1. Ca6Ni2Sn7 in C2/m: PBE net moment 0.00 μB/formula unit
2. orthorhombic Be2 Li2 Si1 Te5 in #44: r2SCAN net moment 0.00 μB/formula unit